{"formula": "Ca₂Zn₄Al₃Ga", "sg": "C222", "xc": "DFT-LDA", "conventional cell volume (20 atoms) [Å³]": 358.2}
{"formula": "NaSrZrBiO₆", "sg": "F-43m", "xc": "AM05", "cell volume (40 atoms) [Å³]": 565.4}
{"formula": "Cs2PoBr6", "sg": "Fm-3m", "xc": "r2SCAN meta-GGA", "unit cell volume (Z = 4) [Å³]": 1389}
{"formula": "FeIrSi", "sg": "P-62m", "xc": "r2SCAN meta-GGA", "cell volume V [Å³]": 121.0, "number of formula units Z": 3}